First-principles data

Within PBEsol+DMFT, La₂Cr₂CSi₂ (No. 139) (pressurized to 6 GPa) is found to have a coefficient of the T-linear term in the electronic heat capacity of 20.272 mJ/(mol K²). Within PBEsol+DMFT, WRu₃Cu₂ (No. 123) is found to have a coefficient of the T-linear term in the electronic heat capacity of 25.470 mJ/(mol K²). ZrTiSi2 (Pmn21) was studied in PBEsol+DMFT, where its coefficient of the T-linear term in the electronic heat capacity equals 2.816 mJ/(mol K²). TaW₆Co (No. 123) was studied in PBEsol+DMFT, where its coefficient of the T-linear term in the electronic heat capacity equals 37.328 mJ/(mol K²). A (101̄0) slab of NiCu (No. 194) (d_slab = 4.3 Å) was studied in PBEsol+DMFT, where its coefficient of the T-linear term in the electronic heat capacity equals 18.690 mJ/(mol K²). Ta2NbSi2 (P4/mbm) was studied in PBEsol+DMFT, where its coefficient of the T-linear term in the electronic heat capacity equals 8.095 mJ/(mol K²). Measurements on unstrained Pt0.5Ni0.5 (alloy, disordered fcc, Fm-3m) find a Sommerfeld coefficient of 12.81 mJ/(mol K²) (polycrystal, disordered, low-temperature specific heat). Within PBEsol+DMFT, L10 NiPt ((100) plane strained biaxially by +1.2%) is found to have a coefficient of the T-linear term in the electronic heat capacity of 15.050 mJ/(mol K²). Within PBEsol+DMFT, TiAlSi (Cmcm) is found to have a coefficient of the T-linear term in the electronic heat capacity of 4.083 mJ/(mol K²).